First-principles data

LuTaN₂ [P6₃/mmc, no. 194]
functional: SevenNet-0 (machine-learned potential)
unit cell volume (8 atoms): 93.50 Å³

ZrS3 [P21/m]
functional: r²SCAN+rVV10
unit-cell volume (8 atoms): 167.4 Å³

Mg₂ZnBN₃ [P6̄m2, no. 187]
functional: r²SCAN+rVV10
cell volume V (Z = 1): 84.07 Å³

α-V₂O₅
functional: r²SCAN+rVV10
unit-cell volume: 172.6 Å³
number of atoms in the cell: 14

Mn₂₃B₃C₃ [R3m, no. 160]
functional: DFT-r2SCAN
unit-cell volume (hexagonal axes, Z = 3): 943.1 Å³

1T-PdSe₂
functional: HSE06+D3(BJ)
unit-cell volume (3 atoms): 55.64 Å³

Mn₂InN [I4/mmm, no. 139]
functional: DFT-r2SCAN
unit-cell volume: 232.3 Å³
number of formula units Z: 4

cubic Na₃Bi
functional: r²SCAN+rVV10
unit cell volume (16 atoms): 429.3 Å³

Mn₂Fe₃Si [P6₃/mmc, no. 194]
functional: DFT-r2SCAN
volume of the conventional unit cell (12 atoms): 151.9 Å³

UFeS₃ [Cmcm, no. 63]
functional: DFT-PBEsol
unit-cell volume (20 atoms): 316.5 Å³

ordered NbAs₀.₂₅P₀.₇₅ [Cm, no. 8]
functional: DFT-PBEsol
conventional cell volume: 255.1 Å³
number of atoms in the cell: 16

Al2Te3 [I41md]
functional: DFT-HSE06
cell volume V (Z = 4): 717.5 Å³